Calculated properties

As measured, CaC2 (I4/mmm) has a formation enthalpy of -59.8 kJ/mol, or -0.207 eV/atom (C11, 298 K). r2SCAN+rVV10 predicts that calcium carbide (space group I4/mmm) has an E_form of -0.14 eV/atom. r2SCAN+rVV10 gives Zn3Sn3P4 (space group P-4m2) an E_form of -0.18 eV/atom. PET-OMAD-S (machine-learned potential) gives TiSi5C6 (space group R3) an E_form of -0.18 eV/atom. r2SCAN predicts that CaMgIn2 (space group Pnma) has an E_form of -0.42 eV/atom. r2SCAN+rVV10 gives C6H5O4N3 (space group P21/c) an E_form of -0.15 eV/atom. HSE06 gives HfCuP (space group P-6m2) an E_form of -0.80 eV/atom. BLYP gives Ag2CdGeS3Se (space group Cm) (remark: doubtful: it includes the strain energy of another functional's geometry) an E_form of -0.34 eV/atom. r2SCAN+rVV10 gives NaAgZnSiS4 (space group Pc) an E_form of -0.86 eV/atom. r2SCAN+rVV10 gives C11H19NO (space group P21) an E_form of -0.17 eV/atom. PET-MAD-S 1.6 (machine-learned potential) gives In2AlNP2 (space group P3m1) an E_form of -0.39 eV/atom. PET-OMat-S (machine-learned potential) predicts that HfZrTiAlN (space group Pmma) (2 + 2 superlattice) has an E_form of -0.99 eV/atom. r2SCAN+rVV10 predicts that PuTe2Se (space group Cmcm) has an E_form of -1.14 eV/atom. r2SCAN predicts that K2SbO3F (space group I4mm) has an E_form of -2.03 eV/atom. PBEsol predicts that NbWMo2Si8 (space group Pmmm) has an E_form of -0.56 eV/atom. r2SCAN predicts that Sc6NiAg2 (space group Amm2) has an E_form of -0.20 eV/atom. r2SCAN+SOC gives Ga2Al2Sb3As (space group Pmm2) (remark: doubtful: it includes the strain energy of another functional's geometry) an E_form of -0.29 eV/atom. r2SCAN gives V3Fe2N (space group P4132) an E_form of -0.47 eV/atom. MACE-MPA-0+D3(BJ) (machine-learned potential) predicts that Sc4O4I3Br (space group Cm) has an E_form of -2.90 eV/atom. r2SCAN gives IrMo3Te5 (space group P-1) an E_form of -0.31 eV/atom. r2SCAN predicts that CaGaF5 (space group C2/c) has an E_form of -3.48 eV/atom. r2SCANh gives GaNb3O9 (space group Pmc21) an E_form of -2.66 eV/atom. r2SCAN predicts that Ti3W2MoB4 (space group Amm2) has an E_form of -0.69 eV/atom. r2SCAN gives RbCr4TiSe8 (space group C2/m) an E_form of -1.04 eV/atom. r2SCAN predicts that MgHgSi2As4 (space group Ama2) (remark: doubtful: it includes the strain energy of another functional's geometry) has an E_form of -0.15 eV/atom.